{"formula": "Ca2Al4SnGe", "sg": "Cmmm", "xc": "GGA-PBEsol", "unit-cell volume [Å³]": 327.0, "number of formula units Z": 2}
{"formula": "SnTi5N", "sg": "C2/m", "xc": "r²SCAN", "cell volume V [Å³]": 437.1, "number of formula units Z": 4, "volume per atom [Å³]": 15.61}
{"formula": "Sr7CaMn4Fe4O24", "sg": "R3m", "xc": "r2SCAN+U", "unit cell volume (hexagonal axes, 120 atoms) [Å³]": 1344}
{"formula": "Ni2MnGe2", "sg": "Cmcm", "xc": "PET-MAD-S 1.6 (machine-learned potential)", "remark": "doubtful", "volume of the unit cell [Å³]": 270.7, "number of atoms in the cell": 20, "volume per atom [Å³]": 13.54}
{"formula": "HfTiNbGa", "sg": "P4mm", "xc": "DFT-LDA", "cell volume [Å³]": 67.32, "number of atoms in the cell": 4}
{"formula": "Ca2PdSn", "sg": "Fm-3m", "xc": "GGA-PBE", "volume of the conventional unit cell [Å³]": 405.1, "number of atoms in the cell": 16}
{"formula": "MoSrAsO2", "sg": "P4/mmm", "xc": "SOGGA", "conventional cell volume [Å³]": 80.27, "number of formula units Z": 1, "volume per atom [Å³]": 16.05}
{"formula": "SnHgCu2SeS2Te", "sg": "Cm", "xc": "r²SCAN", "unit cell volume [Å³]": 388.1, "number of formula units Z": 2, "volume per atom [Å³]": 24.26}
{"formula": "Fe2MnS4", "sg": "Pc", "xc": "r²SCAN", "cell volume (Z = 2) [Å³]": 300.6}
{"formula": "La4As3N", "sg": "Pm-3m", "xc": "MACE-MPA-0 (machine-learned potential)", "volume of the unit cell [Å³]": 218.2, "number of atoms in the cell": 8, "volume per atom [Å³]": 27.28}
{"formula": "LuNiSiN", "sg": "P4/nmm", "xc": "SevenNet-l3i5 (machine-learned potential)", "unit-cell volume [Å³]": 109.4, "number of formula units Z": 2, "volume per atom [Å³]": 13.68}
{"formula": "orthorhombic SnCd2O4", "xc": "r²SCAN", "unit cell volume [Å³]": 177.7, "number of formula units Z": 2}
{"formula": "Zr2Nb2Rh", "sg": "I4/mmm", "xc": "r²SCAN", "cell volume V [Å³]": 186.7, "number of atoms in the cell": 10}
{"formula": "SbAsO3", "sg": "R3m", "xc": "HSE", "cell volume (hexagonal axes, Z = 3) [Å³]": 300.8}
{"formula": "InGa3Al3As7", "sg": "R3m", "xc": "GGA-PBEsol", "cell volume (hexagonal axes) [Å³]": 986.6, "number of atoms in the cell": 42}
{"formula": "Zr5Sb4", "sg": "I4/m", "xc": "r²SCAN", "cell volume [Å³]": 487.4, "number of formula units Z": 2}